First-principles data

| formula | symmetry | system | functional | remark | result | lab value |
|---|---|---|---|---|---|---|
| monoclinic SrFe2O4 | #14 | - | r2SCAN+U | - | G 32.3 GPa; Young's modulus (Y) 85.6 GPa; negative ratio of transverse to axial strain 0.33; ρ_calc 4.33 g/cm3; bulk modulus −V(∂P/∂V) 80.5 GPa; universal elastic anisotropy index 0.22 | - |
| Y6Pd2N | P21/c | - | r2SCAN | - | resistivity × MFP, worst axis 36.0 ×10⁻¹⁶ Ω m²; spin polarisation of the current -15 % | - |
| triclinic Mg2V2O7 | - | - | r2SCAN | - | Fröhlich polaron constant α of conduction electrons 8.93; mean LO phonon frequency ω_LO 70 meV | - |
| hexagonal Bi2Ge2Te5 | - | - | rev-vdW-DF2 | - | ρ_calc 7.09 g/cm3; energy relative to competing phases 8 meV per atom | density = 7.244 g/cm³ (trigonal, calculated from lattice parameters) |
| VNb2TaSi4 | Pmmm | at 12 GPa | WC | - | N(E) within ~0.2 eV of E_F 0.551 states/eV per atom | - |
| orthorhombic NiZrTe2 | #53 | - | r2SCAN | - | ρ_calc 6.48 g/cm3; cohesive energy 4.52 eV per atom; total DOS at the Fermi energy 0.19 per eV per atom | - |
| anatase TiO2 | #141 | Co in an interstitial position (Co_i) | r2SCAN with HSE06 band edges | further charges may be stable | unpaired electron count at charge +4 1; unpaired electron count at charge +3 2; unpaired electron count at charge +2 3; unpaired electron count at charge +1 2 | - |
| orthorhombic TiRuO4 | #65 | - | r2SCAN | - | critical temperature for antiferromagnetic order 211 K; T_MF 374 K; Curie–Weiss temperature -438 K; magnon bandwidth 124 meV; maximum magnon velocity 57 km/s; smallest spin wave velocity 26 km/s | - |
| rhombohedral Ge3Si4 | #160 | - | HSE06 | - | calculated bandgap 1.0 eV | - |
| cubic Zr6Rh16Si7 | #225 | - | r2SCAN | - | plasma frequency 2.31 eV; root-mean-square Fermi velocity 2.41 ×10⁵ m/s; electrical resistivity times electron MFP 24.6 ×10⁻¹⁶ Ω m² | - |
| orthorhombic HfSnO4 | #65 | - | r2SCAN | - | lowest ω_opt(Γ) (< 0 if imaginary) 123.0 1/cm; lattice thermal conductivity at 300 K, averaged over x, y and z 34.71 W/(m·K); κ_l,avg (300 K, no isotope scattering) 35.41 W/(m·K) | - |
| tetragonal BiGaRuO6 | #102 | for T = 600 K | r2SCAN | - | lattice thermal conductivity along the a axis within a single 100 nm grain 3.6 W/(m·K); lattice contribution to the thermal conductivity along b within one grain of size 100 nm 3.6 W/(m·K); lattice thermal conductivity along the c axis within a single 100 nm grain 3.9 W/(m·K) | - |